Calculated properties

Pr2SiO4Te in P21/c / DFT (r2SCAN) / per-atom electron population of the occupied Te(5s) states 1.7 / barycentre of the filled part of the Te 5s band referenced to the valence band edge E_v -10.04 eV / per-atom electron population of the occupied Te(5p) states 4.7 / barycentre of the filled part of the Te 5p band referenced to the valence band edge E_v -1.51 eV